Simulation summary

r2SCAN+rVV10 gives SnAs2S6 [R3] a volume of the unit cell (hexagonal axes) of 651.5 Å³, a number of formula units Z of 3 and a volume per atom of 24.13 Å³.
CHGNet 0.3.0 (machine-learned potential) gives CuBiS2 [R-3m] a volume of the unit cell (hexagonal axes) of 322.8 Å³ and a number of formula units Z of 3.
DFT-r2SCAN predicts that Pt2Si [I4/mmm] has a volume of the unit cell of 92.64 Å³ and a number of atoms in the cell of 6.
r2SCAN+D3(BJ) predicts that Ti2Sn2S5Se3 [P3m1] has a volume of the unit cell of 266.8 Å³, a number of formula units Z of 1 and a volume per atom of 22.24 Å³.
DFT-r2SCAN predicts that aluminium orthophosphate [Imma] has a volume of the unit cell (Z = 4) of 216.2 Å³.
MACE-MPA-0 (machine-learned potential) gives Mo7Cu [P4/mmm] a volume of the unit cell of 123.2 Å³, a number of atoms in the cell of 8 and a volume per atom of 15.40 Å³.
PET-OMat-S+D3(BJ) (machine-learned potential) gives InGaAl2P2SbAs [Cm] a volume of the unit cell of 385.2 Å³ and a number of formula units Z of 2.
PET-OMAD-S (machine-learned potential) predicts that CuPt-ordered AlGaAs2 has a volume of the unit cell (hexagonal axes) of 273.9 Å³ and a number of formula units Z of 3.
PET-OMat-S (machine-learned potential) gives Hf3ZrC2S2 [P-3m1] a volume of the unit cell of 241.7 Å³, a number of atoms in the cell of 16 and a volume per atom of 15.11 Å³.
HSE06+D3 gives ZrNF [P4/nmm] a volume of the unit cell (6 atoms) of 79.92 Å³.
r2SCAN+rVV10 gives CoFeLaB2 [I-4m2] a volume of the unit cell (10 atoms) of 132.7 Å³ and a volume per atom of 13.27 Å³.
r2SCAN+rVV10 gives LaAs2 [P21/c] a volume of the unit cell of 301.1 Å³ and a number of atoms in the cell of 12.